DFT results

BiHfSb$_{5}$Sr in P4/mmm was studied in DFT-PBEsol, where its cell volume V (Z = 1) equals 213.4 Å³.
Within SevenNet-0+D3(BJ) (machine-learned potential), Bi$_{4}$S$_{6}$Sb$_{4}$Se$_{3}$Te$_{3}$ in Pm is found to have a unit cell volume of 541.7 Å³ and a number of formula units Z of 1.
CoIn$_{2}$Ir$_{3}$Ni in Pm was studied in DFT (r2SCAN), where its volume of the unit cell (77 atoms) equals 1240 Å³ and its volume per atom equals 16.11 Å³.
Al$_{6}$HfY$_{3}$Zn$_{2}$ in R3m was studied in DFT (r2SCAN), where its unit cell volume (hexagonal axes, 36 atoms) equals 683.5 Å³ and its volume per atom equals 18.99 Å³.
In$_{3}$O$_{3}$Sc in P3 was studied in DFT (r2SCAN), where its conventional cell volume equals 1267 Å³, its number of formula units Z equals 11 and its volume per atom equals 16.45 Å³.
As$_{3}$Cl$_{4}$PTe$_{4}$ in P3m1 was studied in HSE06+D3, where its volume of the conventional unit cell (Z = 1) equals 316.8 Å³ and its volume per atom equals 26.40 Å³.
Within DFT (r2SCAN), BeSiW in Cmcm is found to have a volume of the unit cell of 277.9 Å³ and a number of atoms in the cell of 24.
Within DFT (r2SCAN), pyrite-type platinum pernitride is found to have a unit cell volume of 112.6 Å³ and a number of formula units Z of 4.
Mg$_{2}$SiSnSr$_{2}$ in P2$_{1}$/m was studied in DFT (r2SCAN), where its volume of the conventional unit cell (12 atoms) equals 336.7 Å³ and its volume per atom equals 28.06 Å³.
Li3AuCl4 in R3m was studied in DFT-PBEsol, where its volume of the conventional unit cell (hexagonal axes) equals 507.6 Å³ and its number of formula units Z equals 3.
Within DFT (LDA), Pd$_{5}$Sr in P6/mmm is found to have a cell volume V (Z = 1) of 104.9 Å³ and a volume per atom of 17.49 Å³.
Al$_{2}$O$_{5}$V in Pnnm was studied in r2SCAN+U, where its volume of the conventional unit cell (32 atoms) equals 369.0 Å³.
Within r2SCAN+D3(BJ)-ATM, AlAsIn$_{3}$P$_{3}$ in Amm2 is found to have a volume of the conventional unit cell (16 atoms) of 395.3 Å³.
CsNbO$_{3}$ (caesium niobate) in Fd-3m was studied in r2SCAN+rVV10, where its cell volume equals 1273 Å³ and its number of formula units Z equals 16.
Within r2SCAN+D3(BJ), C7H7NO3Se in P-1 is found to have a cell volume V of 378.2 Å³ and a number of formula units Z of 2.
Within DFT-PBEsol, Ir$_{2}$MnSc$_{2}$Sn in P-3m1 is found to have a unit cell volume of 100.2 Å³ and a number of atoms in the cell of 6.
Within DFT (LDA), LaNi$_{4}$Si in Cmmm is found to have a volume of the unit cell of 161.3 Å³ and a number of atoms in the cell of 12.
MgO$_{8}$SnZn$_{6}$ in Cm was studied in DFT-PBEsol, where its unit cell volume (Z = 2) equals 401.4 Å³ and its volume per atom equals 12.54 Å³.
CInZr$_{2}$ MAX phase was studied in DFT-PBEsol, where its unit-cell volume equals 143.5 Å³, its number of formula units Z equals 2 and its volume per atom equals 17.94 Å³.
GaGeSbSe$_{4}$ in I-4m2 was studied in MACE-MPA-0 (machine-learned potential), where its unit cell volume (14 atoms) equals 343.0 Å³.
Within GFN1-xTB (tight binding), As$_{3}$In$_{5}$P$_{2}$ in Imm2 is found to have a cell volume (20 atoms) of 548.1 Å³.
Al$_{2}$MgN$_{4}$Zr in R-3m was studied in DFT (r2SCAN), where its volume of the unit cell (hexagonal axes, Z = 3) equals 269.0 Å³ and its volume per atom equals 11.21 Å³.
Li2PbO3 in C2/c was studied in PET-MAD-S 1.6 (machine-learned potential), where its cell volume (Z = 4) equals 257.0 Å³.
BaF$_{8}$Lu$_{2}$ in C2/m was studied in PBE0, where its unit-cell volume equals 301.6 Å³ and its number of atoms in the cell equals 22.